Simulation summary

Crystal; Space group; System; Functional; Remark; Result
orthorhombic MoNi2Pd; No. 47; -; r²SCAN; -; "zz component of the Mo electric-field-gradient tensor in its principal axis system 4.25 ×10²¹ V/m²; (Vxx − Vyy)/Vzz at the Mo site 0.12; Mo quadrupolar coupling constant CQ (absolute value) 2.26 MHz; maximum molybdenum nuclear quadrupole resonance (NQR) frequency 0.676 MHz; zz component of the Ni electric-field-gradient tensor in its principal axis system -3.73 ×10²¹ V/m²; (Vxx − Vyy)/Vzz at the Ni site 0.00"
rhombohedral Sr2SeTe; No. 166; -; PET-OMat-S (machine-learned potential); -; atomic volume 34.6 A^3/atom
monoclinic Li2Sr4(O2)5; No. 14; -; derived from HSE06, and from the study of self-trapping (r2SCAN, with the carrier's self-interaction removed), with any spin-orbit correction; -; calculated Eg (incl. any SOC shift) − STH level depth 2.13 eV
hexagonal Sc3PdPtIn3; No. 174; -; r²SCAN; -; "free-carrier plasma energy without interband screening 3.92 eV; minimum unscreened plasma energy over polarizations 2.94 eV; lowest plasmon energy 12.36 eV; −ε1/ε2 at 633 nm 0.33; solar absorptance at zero transmittance 39 %; daylight transmission at 10 nm thickness 27 %"
tetragonal manganese mononitride; No. 139; manganese-site gold (Au(Mn)), site fraction 1/16; GGA-PBEsol; -; "DOS near EF (about ±0.4 eV) 0.514 states/eV per atom; spin polarization near the Fermi level 9.45 %; total spin moment ms of the cell 4.394 μ_B; max. atomic spin moment ms 2.883 μ_B"
bilayer NiC4N2H8O4; -; -; r2SCAN+rVV10; -; "ideal work of separation 0.56 J/m2; interlayer shear stiffness 20.4 GPa/nm; vertical separation Δz from the lower layer's top atom to the upper layer's bottom atom 1.238 Å"
orthorhombic VPd3Pt2; No. 65; -; r²SCAN; -; "Im ε_inter at ħω = 0.5 eV 95; Im ε_inter at ħω = 0.75 eV 82; Im ε_inter at ħω = 1 eV 62; Im ε_inter at ħω = 1.25 eV 50; Im ε_inter at ħω = 1.5 eV 40; Im ε_inter at ħω = 2 eV 34"
orthorhombic BaSrAg4Ge2Si2; No. 38; +1.5% isotropic strain within the (001) plane; r²SCAN; -; atomic volume 22.0 A^3/atom
Li2PbTcCl8; P-1; -; r2SCAN+rVV10; -; "energy above hull (E_hull) 65 meV atom⁻¹; crystal binding energy relative to isolated atoms 3.43 eV/atom; ρ 3.45 g/cc; formation enthalpy with spin-orbit coupling -1.446 eV/atom"
trigonal Na2U(PO4)2; No. 147; -; r2SCAN+U; -; electron band mass 17.00 mₑ
orthorhombic TiMoPt2Al4; No. 47; -; PBEsol+DMFT; -; "largest screened d-shell local moment in the paramagnetic phase 0.353 μ_B; max. instantaneous d moment 1.725 μ_B; ratio of the quasiparticle effective mass to the band mass 1.205"
tetragonal Nb4NiSi; No. 97; -; r²SCAN; -; "absorption cross section per particle volume (C_abs/V) for a small sphere immersed in water, 400 to 700 nm 11 μm²/μm³; absorption cross section per particle volume (C_abs/V) for a small sphere immersed in water, 700 to 1350 nm 4.4 μm²/μm³"
orthorhombic gadolinium tritelluride; No. 63; -; r2SCAN+rVV10; -; calculated energy gap including spin-orbit interaction 0.00 eV
Si(NH3)2F4·2NH3; Cmce; -; r2SCAN+rVV10; -; ΔEf -1.17 eV/atom
orthorhombic La4Cu2LiZnSi4; No. 44; -; GGA-PBEsol; -; calculated band-gap energy 0.00 eV
Hf2Ir3Si; R-3m; -; r²SCAN; metallic, and in good metals electrons carry most of the heat; "ratio of bulk to shear moduli (K/G) 2.14; compressional wave velocity 4.95 km s⁻¹; sound velocity vT (shear mode) 2.66 km s⁻¹; average elastic wave velocity vm 2.97 km s⁻¹; Debye characteristic temperature 351 K; minimum lattice thermal conductivity 0.90 W/m·K"